Calculated properties

compound & space group & case & method & CBM effective mass [m_0] \\
\hline
K$_2$PoTeO$_6$ & Fm$\bar{3}$m & - & DFT-r2SCAN & 0.27 \\
C$_8$H$_{12}$N$_4$ & P$\bar{1}$ & +1.2% uniaxial strain along [001] & HSE06+D3 & 3.17 \\